First-principles data

We ran r2SCAN+rVV10 on thortveitite-type Mn2As2O7 (remark: not the ground state) and found that its unit cell volume is 274.6 Å³, its number of atoms in the cell is 22 and its volume per atom is 12.48 Å³.

We ran revTPSS on Al2In2P3As (space group Amm2) and found that its volume of the conventional unit cell is 378.2 Å³ and its number of formula units Z is 2.

When A15 V3Ge is calculated with SCAN+rVV10, the volume of the unit cell (Z = 2) is 104.7 Å³.

When Mn5Co (space group Cmmm, #65) is calculated with r²SCAN, the volume of the unit cell is 163.0 Å³, the number of formula units Z is 2 and the volume per atom is 13.58 Å³.

We ran LDA on ZnAl3 (space group P-6m2, #187) and found that its volume of the unit cell (4 atoms) is 62.02 Å³.

When LiSbSe2 (space group I41/amd) is calculated with r2SCAN+rVV10, the volume of the unit cell (16 atoms) is 363.2 Å³.

When Zr3Cu3AuPb2 (space group P-62m, #189) is calculated with optB88-vdW, the unit cell volume (Z = 1) is 174.2 Å³ and the volume per atom is 19.36 Å³.

When zinc-blende SiGe (space group F-43m) is calculated with GFN1-xTB (tight binding), the unit cell volume is 185.1 Å³ and the number of formula units Z is 4.

We ran PBE on In3BP2As2 (space group Cm, #8) and found that its unit cell volume is 376.1 Å³, its number of atoms in the cell is 16 and its volume per atom is 23.50 Å³.

When GaSc3N3As (space group P3m1, #156) is calculated with PET-MAD-S 1.6 (machine-learned potential), the cell volume V is 128.6 Å³ and the number of atoms in the cell is 8.

We ran PBEsol on BeZn2S3 (space group P3m1, #156) and found that its volume of the unit cell (6 atoms) is 105.3 Å³.

When CaC2-type BaO2 is calculated with PBEsol, the conventional cell volume is 97.71 Å³ and the number of atoms in the cell is 6.

We ran r²SCAN on Mg4Ge3Se5Te2 (space group R3m, #160) and found that its volume of the conventional unit cell (hexagonal axes, 42 atoms) is 959.0 Å³.

When Hf5Au3B (space group P63/mcm, #193) is calculated with r2SCAN+rVV10, the cell volume V is 324.2 Å³ and the number of formula units Z is 2.

We ran PET-OMat-S (machine-learned potential) on In3Ga (space group I4/mmm, #139) and found that its cell volume is 200.9 Å³ and its number of formula units Z is 2.

When B2 MnPd is calculated with PBEsol (remark: not the ground state), the unit cell volume is 28.93 Å³ and the number of atoms in the cell is 2.

We ran HSE06 on Cs3Ta(O2)4 (space group I-42m, #121) and found that its cell volume (24 atoms) is 471.8 Å³ and its volume per atom is 19.66 Å³.

When Pb4SSeTe2 (space group C2/m) is calculated with SevenNet-0 (machine-learned potential), the cell volume is 511.3 Å³ and the number of formula units Z is 2.

We ran r2SCAN+rVV10 on C24H24CoN6O4 (space group P-1, #2) and found that its cell volume is 511.5 Å³, its number of formula units Z is 1 and its volume per atom is 8.670 Å³.

We ran PET-OMat-S (machine-learned potential) on calcite LuBO3 (space group R-3c) and found that its volume of the conventional unit cell (hexagonal axes) is 339.7 Å³ and its number of formula units Z is 6.

We ran r²SCAN on CoNiAgCu (space group Pmm2, #25) and found that its cell volume V is 50.72 Å³ and its number of atoms in the cell is 4.

When Lu3NiGa10 (space group Cm) is calculated with PBE, the unit cell volume is 511.0 Å³ and the number of atoms in the cell is 28.

When NaSrAs (space group P-62m, #189) is calculated with r2SCAN+rVV10, the unit cell volume (Z = 3) is 240.3 Å³.

When Ca2CuAu (space group Amm2, #38) is calculated with r²SCAN, the cell volume is 195.8 Å³ and the number of formula units Z is 2.